First-principles data

Sr3Cu3(PO4)4 in P21/c
functional: r2SCAN
effective density of states in the valence band at 300 K: 3.7e+20 cm^-3
splitting between the top valence band and the next same-spin band: 0.00 eV
energy distance to the opposite-spin VBM: 0.38 eV